compound & symmetry & case & method & remark & net magnetic moment [μB per atom] & observed \\
\hline
Rh2Ir & Pnma & - & HSE06 & - & 0.00 & - \\
Ga4SnO7 & Pmn21 & - & r²SCAN & - & 0.00 & - \\
Ca3LaO4 & Pm-3m & - & r²SCAN & - & 0.00 & - \\
K3OCl & Pnma & - & r2SCAN+rVV10 & - & 0.00 & - \\
AuSc3O6 & Pbca & - & r²SCAN & - & 0.00 & - \\
Co2Ni3 & I4/mmm & - & r²SCAN & - & 1.18 & - \\
ScIn2CrO6 & R3 & - & PBEsol & - & 0.30 & - \\
Ca2VO3 & Immm & - & r²SCAN & - & 0.00 & - \\
Gd3Si2O8Br & Ima2 & - & r²SCAN & - & 0.00 & - \\
CeMgAg & P-62m & - & r²SCAN & - & 0.49 & - \\
CsCe2AgSe4 & Cmcm & - & r2SCAN+rVV10 & - & 0.00 & - \\
TiCr2NbO8 & C222 & at 1.5 GPa & PBEsol & - & 0.42 & - \\
Fe5Ir(100) surface & Cmmm & 6.1 Å film & LDA & - & 2.18 & - \\
Dy2InGe2 & P4/mbm & - & r²SCAN & 4f moments left out & 0.00 & - \\
rhombohedral Mn5Al8 & - & - & r²SCAN & - & 0.28 & - \\
Pd6Te & R-3m & - & r²SCAN & - & 0.00 & - \\
AgFeCr2O8 & P-3m1 & - & r2SCAN+U & - & 0.42 & - \\
BeSn2O5 & Cmcm & - & HSE06 & - & 0.00 & - \\
GaTi3N4 & P3m1 & - & r²SCAN & - & 0.00 & - \\
CaTiVCoCu & R-3m & - & r²SCAN & the magnetic order is undecided & 0.00 & - \\
TaNb2Cr2N5 & Imm2 & at 10 GPa & r2SCAN+rVV10 & - & 0.50 & - \\
GdCo3GaB & P6/mmm & - & r²SCAN & - & 0.92 & - \\
LiMnHP2O7 & P-1 & - & r2SCAN+U & - & 0.00 & - \\
MgRu8Zn & P2/m & - & r²SCAN & - & 0.00 & - \\
tetragonal silicon disulfide & - & - & vdW-DF-cx & - & 0.00 & - \\
Si16S31 & P1 & - & r2SCAN+rVV10 & - & 0.00 & - \\
L12 FePd3 & - & -2.4% uniaxial strain along [110], other dimensions held & LDA & - & 1.05 & unstrained FePd3 (Cu3Au type, Pm-3m): saturation moment per atom 1 μB (approximate value) \\
Pd3Ge & I4/mcm & - & r²SCAN & - & 0.00 & - \\
MnCu4In & F-43m & +2% uniaxial strain along [110] & LDA & - & 0.66 & - \\
Ca15Rh(O2)16 & I4/mmm & - & r²SCAN & - & 0.00 & - \\
Ca2Bi2Se5 & P-3m1 & - & HSE06 & - & 0.00 & - \\
corundum-type Mg4Nb2O9 & - & - & HSE06 & - & 0.00 & - \\